AM05 run on SrCaAgAs in F4̄3m, no. 216 finished: unit-cell volume = 405.9 Å³, number of atoms in the cell = 16
r2SCAN+rVV10 run on NaSnI3 in Cmc21 finished: unit-cell volume = 775.0 Å³, number of formula units Z = 4, volume per atom = 38.75 Å³
rev-vdW-DF2 run on CuFeOTe in P4/nmm finished: unit-cell volume (Z = 2) = 143.7 Å³
vdW-DF3-opt2 run on Ta2NbSe2S4 in Cmcm finished: unit-cell volume (Z = 4) = 712.4 Å³
DFT-LDA run on Mg₂CdZn₂Se₅ in I4̄m2, no. 119 finished: unit-cell volume = 490.2 Å³, number of formula units Z = 2
DFT (r2SCAN) run on GdAg₃ in Pmmn, no. 59 finished: unit-cell volume (8 atoms) = 164.0 Å³, volume per atom = 20.50 Å³
HSEsol run on sulvanite-type copper tantalum telluride finished: unit-cell volume (8 atoms) = 206.6 Å³, volume per atom = 25.82 Å³
DFT-LDA run on SnSb₂Te₄ in R3̄m, no. 166 finished: unit-cell volume (hexagonal axes, Z = 3) = 659.5 Å³, volume per atom = 31.40 Å³
PET-OMat-S (machine-learned potential) run on CuPt-ordered In₂PAs finished: unit-cell volume (hexagonal axes) = 336.4 Å³, number of formula units Z = 3, volume per atom = 28.03 Å³
rVV10 run on 2H-tungsten diselenide in P6₃/mmc, no. 194 finished: unit-cell volume = 128.3 Å³, number of atoms in the cell = 6
DFT (PBEsol) run on silicon carbide in Ama2, no. 40 finished: unit-cell volume = 177.4 Å³, number of formula units Z = 8
DFT (PBEsol) run on cubic indium(III) nitride finished: unit-cell volume (8 atoms) = 123.3 Å³
DFT (PBEsol) run on Ru4Al5Ge in Cmmm finished: unit-cell volume = 270.2 Å³, number of atoms in the cell = 20
DFT (r2SCAN) run on PdPtGa in Pnma finished: unit-cell volume (12 atoms) = 177.5 Å³
DFT (r2SCAN) run on Cr₃Al₄ in I4/mmm, no. 139 finished: unit-cell volume = 186.2 Å³, number of formula units Z = 2
rVV10 run on WMoS4 in P-3m1 finished: unit-cell volume = 222.8 Å³, number of formula units Z = 2, volume per atom = 18.57 Å³
DFT (r2SCAN) run on BaSrHfS₄ in P2₁/m, no. 11 finished: unit-cell volume (Z = 2) = 408.9 Å³
RPBE run on ordered Mg₀.₅Zn₀.₅F₂ in Cmmm, no. 65 finished: unit-cell volume (12 atoms) = 150.4 Å³
DFT (r2SCAN) run on BaSnZr₂O₆ in I4̄2m, no. 121 finished: unit-cell volume = 287.1 Å³, number of atoms in the cell = 20
r2SCAN+rVV10 run on thallium indium disulfide-II finished: unit-cell volume (hexagonal axes) = 285.6 Å³, number of atoms in the cell = 12
DFT (PBEsol) run on B11 ZrAg finished: unit-cell volume (4 atoms) = 77.50 Å³, volume per atom = 19.37 Å³
DFT (PBEsol) run on TiRh4 in I4/mmm finished: unit-cell volume = 138.5 Å³, number of formula units Z = 2
r2SCAN+rVV10 run on Cs₂SmF₅ in Pnma, no. 62 finished: unit-cell volume = 649.0 Å³, number of formula units Z = 4
MACE-MPA-0 (machine-learned potential) run on Ti₆CoCu₅ in Cmm2, no. 35 finished: unit-cell volume (24 atoms) = 342.5 Å³, volume per atom = 14.27 Å³
SevenNet-l3i5+D3(BJ) (machine-learned potential) run on Ga₅Al₃Te₃Se₅ in P3m1, no. 156 finished: unit-cell volume (16 atoms) = 435.3 Å³
DFT (r2SCAN) run on CePd₇Au₄ in P1̄, no. 2 finished: unit-cell volume (12 atoms) = 199.9 Å³
MS-PBEl run on NbPd2 in Immm finished: unit-cell volume (6 atoms) = 92.68 Å³, volume per atom = 15.45 Å³
DFT (PBEsol) run on MgCuP in F4̄3m, no. 216 finished: unit-cell volume = 192.8 Å³, number of atoms in the cell = 12
hybrid DFT (HSE06) run on TiNb₂V in F4̄3m, no. 216 finished: unit-cell volume = 262.3 Å³, number of atoms in the cell = 16, volume per atom = 16.39 Å³
DFT (PBEsol) run on YScTi2O7 in C2 finished: unit-cell volume (Z = 2) = 301.9 Å³, volume per atom = 13.72 Å³
PET-OMAD-S (machine-learned potential) run on Al₅As₄Bi in I4̄, no. 82 finished: unit-cell volume = 488.1 Å³, number of atoms in the cell = 20
DFT (r2SCAN) run on ordered CdTe₀.₂₅Se₀.₇₅ in I4̄2m, no. 121 finished: unit-cell volume (16 atoms) = 484.6 Å³